DFT results

La2RhI2 (space group R-3m, No. 166)
functional: r²SCAN+D3
volume of the unit cell (hexagonal axes): 518.7 Å³
number of formula units Z: 3

PdNi3GeSi (space group P3m1, No. 156)
functional: DFT-PBEsol
cell volume V (6 atoms): 71.03 Å³

Fe3Co2Mn (space group P-3m1, No. 164)
functional: DFT-PBE
conventional cell volume (Z = 1): 68.90 Å³
volume per atom: 11.48 Å³

TiPtGa (space group P6_3/mmc, No. 194)
functional: r²SCAN+rVV10
unit-cell volume (Z = 2): 90.66 Å³

Pt3TeSe2S3 (space group Cm, No. 8)
functional: r²SCAN+D3(BJ)
cell volume V (18 atoms): 365.3 Å³
volume per atom: 20.29 Å³

NbPd2Al (space group P4/mmm, No. 123)
functional: MACE-MPA-0 (machine-learned potential)
volume of the conventional unit cell (Z = 1): 60.77 Å³

Hf5Bi4 (space group I4/m, No. 87)
functional: DFT (LDA)
unit-cell volume: 441.2 Å³
number of formula units Z: 2

MnSe2Br (space group C2/m, No. 12)
functional: r²SCAN+rVV10
unit-cell volume (Z = 4): 375.7 Å³

V2N (space group P-3m1)
functional: DFT-r2SCAN
unit cell volume (3 atoms): 31.38 Å³
volume per atom: 10.46 Å³

BaSrAuP (space group F-43m, No. 216)
functional: DFT-r2SCAN
unit-cell volume: 458.2 Å³
number of formula units Z: 4
volume per atom: 28.63 Å³

YNiGe3 (space group Cmmm)
functional: DFT-HSE06
unit cell volume (20 atoms): 355.4 Å³
volume per atom: 17.77 Å³

Na5AgO4 (space group C2/m, No. 12)
functional: DFT-r2SCAN
unit cell volume (20 atoms): 292.0 Å³
volume per atom: 14.60 Å³

WMoTe4 (space group Cm)
functional: r²SCAN+D3(BJ)
unit cell volume: 307.8 Å³
number of formula units Z: 2

MoTaS4 (space group P-6m2)
functional: r²SCAN+rVV10
unit-cell volume: 113.1 Å³
number of formula units Z: 1

RbAgSiP2 (space group Fmmm)
functional: DFT-r2SCAN
cell volume: 1112 Å³
number of atoms in the cell: 40

BaTaO3 (space group Pm-3m)
functional: DFT-PBE
unit cell volume (5 atoms): 69.66 Å³

YIrAl (space group Pnma, No. 62)
functional: DFT-r2SCAN
volume of the conventional unit cell: 229.1 Å³
number of atoms in the cell: 12

LaIrRh (space group Imma, No. 74)
functional: DFT (LDA)
unit cell volume (Z = 4): 216.6 Å³
volume per atom: 18.05 Å³

ZrTiSi2 (space group Pmn2_1, No. 31)
functional: DFT-PBE
unit cell volume: 130.8 Å³
number of formula units Z: 2
volume per atom: 16.35 Å³

PbSbO3 (space group Fm-3m, No. 225)
functional: SevenNet-l3i5 (machine-learned potential)
cell volume (40 atoms): 602.8 Å³

Li2YLuSeS3 (space group Pm, No. 6)
functional: vdW-DF-cx
cell volume V: 161.2 Å³
number of formula units Z: 1
volume per atom: 20.15 Å³

WMoN2 (space group Pmm2, No. 25)
functional: DFT-r2SCAN
unit cell volume (4 atoms): 40.79 Å³

SrCaPCl (space group P4/mmm, No. 123)
functional: PET-MAD-S 1.6 (machine-learned potential)
conventional cell volume (4 atoms): 108.8 Å³

Li2NiCuP2 (space group P-4m2, No. 115)
functional: DFT-r2SCAN
unit-cell volume: 79.62 Å³
number of atoms in the cell: 6